First-principles data

Calculations on the Pt-Au-Cu compound PtAu$_{2}$Cu (Cmmm, orthorhombic) with EAM (force field) yield a lowest zone-center optical phonon frequency (negative if imaginary) of 37.44 cm⁻¹.
With HISS, we obtain for Ag2CdI4 (I-42m) (+2.4% biaxial strain in the (100) plane) a lowest zone-center optical phonon frequency (negative if imaginary) of 28.35 cm⁻¹.
With SevenNet-0 (machine-learned potential), we obtain for InGa2Al2As5 (I-4m2) a lowest zone-center optical phonon frequency (negative if imaginary) of 49.35 cm⁻¹.
Calculations on MgZn2O3 (I-4m2) (at 2 GPa) with DFT (PBEsol) yield a lowest zone-center optical phonon frequency (negative if imaginary) of 112.8 cm⁻¹, a directionally averaged lattice thermal conductivity κ$_{L}$ at 300 K of 31.72 W/(m·K), an in-plane (⊥ c) lattice thermal conductivity at 300 K of 35.15 W/(m·K) and an average κ$_{L}$ at 300 K (isotopically pure) of 34.32 W/(m·K).